r2SCAN meta-GGA gives Na7Pd4As (space group P4/mmm) a mean atomic volume of 27.5 Å^3/atom.